compound; space group; theory; result
InAlP2; P-4m2; optB88-vdW; "unit cell volume 94.24 Å³; number of formula units Z 1"
CsCl-type MgRh; Pm-3m; PBE; "volume of the unit cell 30.53 Å³; number of formula units Z 1"